{"formula": "MgNH", "sg": "P6/m", "case": "O substituting for N, 6j, frac. coords. 0.14 0.63 0, atomic μ fixed by the host's decomposition phases", "xc": "r2SCAN with HSE06 band edges", "defect formation energy ΔHD,q (q = -1, EF = EV) [eV]": 4.42}
{"formula": "Sc4AuAsSe2", "sg": "P2/m", "xc": "r2SCAN meta-GGA", "average Bader volume per Sc atom [Å^3]": 11.3, "average Bader volume per Au atom [Å^3]": 32.0, "average Bader volume per As atom [Å^3]": 30.3, "average Bader volume per Se atom [Å^3]": 29.5}
{"formula": "Rb₂AgBr₇", "sg": "I4/mmm", "xc": "WC", "remark": "doubtful: it includes the strain energy of another functional's geometry", "ΔEf [eV/atom]": -0.9}
{"formula": "4H-NbSe2", "sg": "P-6m2", "case": "Al substituting for Nb (site 3 of 3), 1 in 12", "xc": "PET-MAD-S 1.6 (machine-learned potential)", "remark": "doubtful: it includes the strain energy of another functional's geometry", "ΔE_sub [eV]": 2.0}
{"formula": "YRh2Si", "sg": "Cmcm", "xc": "r2SCAN meta-GGA", "average volume per atom [A^3/atom]": 18}
{"formula": "ordered Ga₀.₂₅Al₁.₇₅O₃(011̄2) slab", "sg": "R3̄", "case": "half a plane of O termination above 4 O and 4 Al", "xc": "r2SCAN meta-GGA", "displacement of surface oxygen atoms away from the middle of the slab [Å]": 0.06}
{"formula": "InPS₄", "sg": "I4̄", "xc": "r2SCAN meta-GGA", "K0 [GPa]": 22}
{"formula": "TaW₄S₈Se₂", "sg": "Cm", "case": "ultrathin sheet, 2L", "xc": "r2SCAN+D3(BJ)-ATM", "calculated band-gap energy [eV]": 0.0}
{"formula": "Fe₂Co₂Al(112̄0) slab", "sg": "R3̄m", "xc": "r2SCAN meta-GGA", "surface formation energy [J/m2]": 2.4}
{"formula": "RbMgAsI₆", "sg": "P312", "case": "I self-interstitial", "xc": "r2SCAN+rVV10 with HSE06 band edges", "charge-state transition level (+1/0) referenced to the VBM [eV]": 1.64, "charge-state transition level (+1/0) under the CBM [eV]": 1.57, "charge-state transition level (0/−1) referenced to the VBM [eV]": 1.68, "charge-state transition level (0/−1) under the CBM [eV]": 1.54}
{"formula": "CdAlIO₆", "sg": "P3̄1c", "case": "calculated at 300 K", "xc": "r2SCAN meta-GGA", "phonon frequency below which 50% of the heat is carried [cm-1]": 70, "phonon frequency below which 90% of the heat is carried [cm-1]": 225}
{"formula": "Ga₂AlAsSe₃(010) slab", "sg": "Cm", "case": "Ga₂AlAsSe₃ termination above Ga₂AlAsSe₃", "xc": "r2SCAN+rVV10", "azimuthally averaged tensile surface stress [N/m]": 0.2}
{"formula": "La₂Co₂In₂C", "sg": "C2/m", "xc": "r2SCAN meta-GGA", "largest sphere-integrated spin magnetic moment [μB]": 0.58}
{"formula": "TaNb3CN", "sg": "Cm", "xc": "GGA-PBEsol", "lowest optical-branch frequency at the BZ center (negative for an imaginary mode) [cm-1]": 136.7}
{"formula": "CaCo₂As₂", "sg": "I4/mmm", "xc": "r2SCAN meta-GGA", "ε″ (interband, 0.5 eV)": 26, "ε″ (interband, 0.75 eV)": 19, "ε″ (interband, 1 eV)": 18, "ε″ (interband, 1.25 eV)": 19, "ε″ (interband, 1.5 eV)": 16, "ε″ (interband, 2 eV)": 15}
{"formula": "ZrAl₃(001) [I4/mmm]/Ti(0001) [P6₃/mmc] interface, lattice match 4", "xc": "r2SCAN+rVV10", "work of separation (WoS) [J/m2]": 4.10, "smallest cross-interface atomic separation [Å]": 2.55, "contact potential difference (CPD) [eV]": -0.417}
{"formula": "Ag2ZnAl3", "sg": "P63/mmc", "xc": "r2SCAN meta-GGA", "real relative permittivity (n² − k²) at 633 nm": -26, "imaginary part of the dielectric constant at a wavelength of 633 nm": 26}
{"formula": "NaBaPO₄", "sg": "P3m1", "xc": "r2SCAN meta-GGA", "dNN(P–O) [Å]": 1.52, "dNN(Na–O) [Å]": 2.24, "dNN(Ba–O) [Å]": 2.60}
{"formula": "NiPd₅", "sg": "P6̄2m", "xc": "HSE06 hybrid DFT", "calculated band-gap energy [eV]": 0.0}
{"formula": "BaSn₃O₄", "sg": "P6̄2c", "case": "calculated at 300 K", "xc": "r2SCAN meta-GGA", "median vg (heat carriers, highest-κ direction) [km/s]": 2.0, "median lifetime of heat-carrying phonons along the direction of highest thermal conductivity [ps]": 13}
{"formula": "Ba2Pt2Al", "sg": "R-3m", "xc": "r2SCAN+rVV10", "magnetization [T]": 0.051, "Fermi-level spin polarization [%]": 12}
{"formula": "BaV10O17", "sg": "C2/c", "xc": "r2SCAN+U", "elastic stiffness constant C44 [GPa]": 92.5, "elastic stiffness constant C55 [GPa]": 65.1, "elastic stiffness constant C66 [GPa]": 95.9, "elastic stiffness constant C15 [GPa]": 2.6, "elastic stiffness constant C25 [GPa]": 6.3, "elastic stiffness constant C35 [GPa]": 13.1}
{"formula": "Mo3Ir5", "sg": "Amm2", "xc": "r2SCAN meta-GGA", "DOS at EF with SOC [per eV per atom]": 0.59}
{"formula": "Na₅Ce₃O₈", "sg": "R3̄m", "xc": "r2SCAN+U", "average Bader volume per Na atom [Å^3]": 8.7, "average Bader volume per Ce atom [Å^3]": 16.5, "average Bader volume per O atom [Å^3]": 17.4}
{"formula": "YMg5Pd6", "sg": "P2/m", "xc": "r2SCAN meta-GGA", "real relative permittivity (n² − k²) at 633 nm": -10, "imaginary part of the dielectric constant at a wavelength of 633 nm": 11}
{"formula": "ScNiPtZn", "sg": "I4̄m2", "xc": "r2SCAN meta-GGA", "elastic stiffness constant C11 [GPa]": 194, "elastic stiffness constant C12 [GPa]": 131, "elastic stiffness constant C13 [GPa]": 133, "elastic stiffness constant C33 [GPa]": 211, "elastic stiffness constant C44 [GPa]": 82.0, "elastic stiffness constant C66 [GPa]": 95.8}
{"formula": "La(0001) [P6₃/mmc]/MoS₂(0001) [P6₃/mmc] interface", "xc": "r2SCAN+rVV10 with HSE06 band edges", "remark": "this method failed a lab check: a barrier's change between two metals on one substrate", "barrier height ΦBn [eV]": 0.492, "barrier height ΦBp [eV]": 0.954}
{"formula": "AcScO3", "sg": "R-3c", "xc": "r2SCAN+rVV10", "ΔEf [eV/atom]": -3.9}
{"formula": "Sc₃Pd₂(100) slab", "sg": "P4/mbm", "case": "3.6 Å thin film", "xc": "HSE06 hybrid DFT", "D(E) averaged from about 0.2 eV below to about 0.2 eV above EF [states/eV per atom]": 0.519}
{"formula": "half-Heusler LiZnN", "case": "[111] axis strained uniaxially by -1%", "xc": "PET-OMat-S+D3(BJ) (machine-learned potential)", "lowest optical-branch frequency at the BZ center (negative for an imaginary mode) [cm-1]": 351.9, "direction-averaged lattice contribution to the thermal conductivity at 300 K [W m⁻¹ K⁻¹]": 17.64, "κ_lat ⊥ c at 300 K [W m⁻¹ K⁻¹]": 17.46, "c-axis lattice thermal conductivity at 300 K [W m⁻¹ K⁻¹]": 17.99, "average lattice thermal conductivity of the isotopically pure crystal at 300 K [W m⁻¹ K⁻¹]": 21.40}
{"formula": "NbNiSe₅", "sg": "Cmcm", "xc": "r2SCAN+rVV10", "Ni-3d N(EF) per eV per Ni atom": 0.20, "Nb-4d N(EF) per eV per Nb atom": 0.13, "Se-4p N(EF) per eV per Se atom": 0.23}
{"formula": "YAcO₂S", "sg": "P4mm", "xc": "r2SCAN meta-GGA", "dNN(Y–O) [Å]": 2.22, "dNN(Ac–O) [Å]": 2.53, "dNN(Y–S) [Å]": 2.68}